First-principles data

r2SCAN+rVV10 with HSE06 band edges run on P4/mmm FePt(100) on Fd-3m La2Zr2O7(110) (remark: this method failed a lab check: a barrier's change between two metals on one substrate) finished: electron barrier = 1.39 eV, hole barrier = 4.16 eV
r2SCAN+rVV10 with HSE06 band edges run on Ccce AuSn4(010) on Fm-3m BaSe(100) (remark: this method failed a lab check: a barrier's change between two metals on one substrate) finished: electron barrier = 1.55 eV, hole barrier = 1.12 eV
r2SCAN with HSE06 band edges run on 6H-SiC (0001̄) contacted by ZrGa (remark: this method failed its lab check) finished: electron barrier = 1.74 eV, hole barrier = 1.17 eV
r2SCAN+rVV10 with HSE06 band edges run on GST (0001) [P3̄m1] contacted by niobium nitride (100) [Fm3̄m] (remark: this method failed a lab check: a barrier's change between two metals on one substrate) finished: electron barrier = -0.23 eV, hole barrier = 0.57 eV
r2SCAN+rVV10 with HSE06 band edges run on Pm-3m LaZn(110) on R3m GeTe(11-20) (remark: this method failed a lab check: a barrier's change between two metals on one substrate) finished: electron barrier = 0.37 eV
r2SCAN with hybrid band edges run on Ga₂AsSb channel with a Si₀.₆Al₀.₄N₁.₂ dielectric (remark: a learned potential made the glass; this method failed its lab check) finished: electron barrier = 2.107 eV, hole barrier = 1.814 eV
r2SCAN+rVV10 with HSE06 band edges run on manganese telluride (0001) [P6₃/mmc] contacted by titanium disilicide (001) [Fddd] (remark: this method failed a lab check: a barrier's change between two metals on one substrate) finished: electron barrier = 0.94 eV, hole barrier = 0.13 eV
r2SCAN with HSE06 band edges run on silicon (100) contacted by ditantalum silicide, with interfacial S (remark: this method failed its lab check) finished: electron barrier = 0.29 eV, hole barrier = 0.83 eV